Simulation summary

Within a dielectric-dependent hybrid + SOC, β-Ga2O3/β-Al1.25Ga0.75O3 on β-Al0.5Ga1.5O3(010) is found to have an electron barrier from the first layer into the second of 1.33 eV, a computed first layer's gap of 5.16 eV and a computed second layer's gap of 6.53 eV.
Within HSE06 + SOC, Ge/Hg0.4375Zn0.5625S0.875Se0.125 on GaAs(110) (remark: this method failed a lab check: barrier for electrons) is found to have an electron barrier from the first layer into the second of -0.602 eV.